Simulation summary

compound  space group  method  remark  result  observed
Cs2Mg3S4  Ibam  r2SCAN+rVV10  -  E above hull 0.0 meV atom⁻¹; E_coh per atom 3.79 eV/atom; density ρ 3.13 g/cm3  -
orthorhombic GeS2  -  r2SCAN+rVV10  -  E above hull 6 meV atom⁻¹; E_coh per atom 3.80 eV/atom; density ρ 2.99 g/cm3  density 3.01 g/cm³ (orthorhombic); GeS2 (phase not stated): cohesive energy 3.63 eV per atom (heats of formation)
PbSO4  Pnma  r2SCAN  -  E above hull 33 meV atom⁻¹; E_coh per atom 4.41 eV/atom; density ρ 5.75 g/cm3; spin-orbit-corrected formation energy per atom -1.491 eV/atom  cohesive energy 2390.4 kJ/mol (298.15 K, atomisation enthalpy at 298 K), density 6.3 g/cm³ (anglesite, specific gravity), formation enthalpy -920 kJ/mol (orthorhombic)
YSc2PuO8  Cmmm  r2SCAN  -  E above hull 117 meV atom⁻¹; E_coh per atom 6.43 eV/atom; density ρ 5.76 g/cm3; spin-orbit-corrected formation energy per atom -3.306 eV/atom  -
Sr3LaMnCrO8  Amm2  r2SCAN+U  -  E above hull 0.0 meV atom⁻¹; density ρ 5.79 g/cm3  -
Dy3GaS6  Cmc2_1  r2SCAN  4f levels left out  E above hull 0.0 meV atom⁻¹; density ρ 5.47 g/cm3  density 5.58 g/cm³ (orthorhombic, X-ray density)
SrTaO2N  Pmn2_1  r2SCAN  -  E above hull 0.0 meV atom⁻¹; E_coh per atom 6.73 eV/atom; density ρ 7.96 g/cm3; spin-orbit-corrected formation energy per atom -2.678 eV/atom  -
Ba2GdNbO6  Fm-3m  r2SCAN  -  E above hull 5 meV atom⁻¹; E_coh per atom 6.50 eV/atom; density ρ 6.67 g/cm3  -